DFT results

HfNi₂Zn (P6₃/mmc) by r²SCAN -> resistivity times mean free path along worst axis 12.3 ×10⁻¹⁶ Ω m²
LaGaGe₂ (P4/mmm) by r²SCAN -> resistivity times mean free path along worst axis 12.8 ×10⁻¹⁶ Ω m²